compound  space group  case  functional  remark  result
tetragonal La2ZnSn  P4/mmm  -  r2SCAN  -  orbital-resolved DOS at E_F for La 5d (eV⁻¹ per La atom) 0.83; orbital-resolved DOS at E_F for La 4f (eV⁻¹ per La atom) 0.087; orbital-resolved DOS at E_F for Zn 3d (eV⁻¹ per Zn atom) 0.005; orbital-resolved DOS at E_F for Sn 5s (eV⁻¹ per Sn atom) 0.011; orbital-resolved DOS at E_F for Sn 5p (eV⁻¹ per Sn atom) 0.18
monoclinic Sr3CaIr2O9  P2_1/c  -  r2SCAN  -  orbital-resolved DOS at E_F for Sr 4d (eV⁻¹ per Sr atom) 0.026; orbital-resolved DOS at E_F for Ca 3d (eV⁻¹ per Ca atom) 0.018; orbital-resolved DOS at E_F for Ir 5d (eV⁻¹ per Ir atom) 0.72; orbital-resolved DOS at E_F for O 2p (eV⁻¹ per O atom) 0.13
monoclinic Ir3GeB  P2_1/m  -  r2SCAN  metallic, and in good metals electrons carry most of the heat  bulk modulus divided by modulus of rigidity 3.04; longitudinal wave velocity 4.84 km s⁻¹; transverse elastic wave velocity v_t 2.32 km s⁻¹; v_m 2.60 km s⁻¹; Debye temperature θ_D 329 K; lower limit of lattice thermal conductivity 0.95 W/m-K
tetragonal Ti5C4O (3 1 0) surface  I4/m  -  r2SCAN  -  surface energy σ 1.7 J/m^2
orthorhombic BaLa2Ti3O10  Cmcm  -  HSE06  -  optical permittivity ε_opt 4.58; real part of the refractive index 2.14; optical birefringence 0.072; electronic zero-frequency reflectivity R(0) 0.132; electronic polarisability 27.7 Å³ per formula unit
monoclinic CsK2In3Br6  C2/m  -  r²SCAN + SOC  -  spin splitting of the valence band 0.00 meV; coefficient α of the SOC-induced valence-band spin splitting 0.00 eV Å; spin splitting of the conduction band 0.00 meV; spin-splitting strength α in the conduction band 0.00 eV Å
monoclinic RbCdMnBr5  C2/c  -  r²SCAN+U+rVV10  -  energy above the ground-state hull 60 meV atom⁻¹; calculated density 4.12 g/cc
hexagonal Zr6NiBi2  P-62m  -  r2SCAN  -  N(E_F) including spin-orbit coupling 0.73 per eV per atom
triclinic Au2AsPSe8  P1  -  HSE06+D3(BJ)  -  effective mass of electrons 0.48 mₑ
tetragonal Cu2InGaS4  I-4  -  HSE06  -  calculated minimum direct band gap 1.742 eV
Y4Pt3Ga  Pmm2  -  r2SCAN  -  formation enthalpy -1.2 eV per atom
InAl3N4  P3m1  on the lattice of GaAl3N4  GW (G0W0 from LDA)  -  calculated minimum direct band gap 3.040 eV